Simulation summary

Experiment gives unstrained KFeSe2 (C2/c) an ordered moment of 3 μB (for Fe, moment perpendicular to chain). We ran LDA on KFeSe₂ in No. 15 (-0.75% (001) biaxial strain) and found that its harmonic average of the effective mass of holes over crystal directions is 0.920 m₀ and its highest spin moment of any atom is 2.929 Bohr magnetons.
When Ba2CoNbO6 in I4/mmm is calculated with r²SCAN, the density ρ is 6.50 g/cm³, the energy above the convex hull of competing phases is 55 meV per atom and the cohesive energy is 5.93 eV/atom.
When YAg₂ in No. 139 (cell parameters taken from ScAg₂) is calculated with GGA-PBE, the lowest optical phonon frequency at Γ (imaginary shown as negative) is 137.9 cm⁻¹.
We ran r²SCAN on NaTlO₂ in No. 166 and found that its high-frequency dielectric constant ε∞ used in the polaron model is 4.70 and its ε_static (polaron model input) is 13.3.
We ran r2SCAN+rVV10 on PbSnO₂ in No. 7 and found that its volume is 19.2 Å³ per atom.
When Li₂AlF₅ in No. 12 is calculated with Slack's formula on r2SCAN's elastic constants, the κ_lat at 300 K from Slack's equation is 5.8 W/mK.
When BaLa₂MgO₅ in No. 140 is calculated with HSE, the calculated min. direct gap is 5.00 eV.
When half-Heusler TiIrSb is calculated with LDA, the lowest optical phonon frequency at Γ (imaginary shown as negative) is 197.6 cm⁻¹.